Calculated properties

When Ga4BN2P3 [R3m] is calculated with MS-PBEl (remark: doubtful: it includes the strain energy of another functional's geometry), the E_f is 0.17 eV per atom. We ran MS-PBEl on Sn2Si2CGe3 [Amm2] (remark: doubtful: it includes the strain energy of another functional's geometry) and found that its E_f is 0.40 eV per atom. We ran r2SCAN+D3(BJ)-ATM on Bi3AsS3Te3 [Pm] and found that its E_f is -0.26 eV per atom. We ran DFT-HSE06 on Ti3Au2NiInAl2 [Amm2] and found that its E_f is -0.47 eV per atom. We ran DFT-r2SCAN on CaIr3B2 (calcium iridium boride) [P6/mmm] and found that its E_f is -0.65 eV per atom. We ran MACE-MPA-0 (machine-learned potential) on the Sc-Co-Al compound Sc2Co3Al [P6_3/mmc] and found that its E_f is -0.45 eV per atom. We ran DFT-r2SCAN on the Ca-Ir-In-Ga compound CaIrIn3Ga [Pmma] and found that its E_f is -0.46 eV per atom. We ran DFT-r2SCAN on the Cu-In-Sn compound Cu8InSn2 [C2/m] and found that its E_f is 0.09 eV per atom.